DFT results

Calculations on half-Heusler ScPdSb in F-43m with r2SCAN meta-GGA (remark: signs depend on the cell's orientation) yield an ionic part of the EO coefficient r41 of -0.82 pm/V.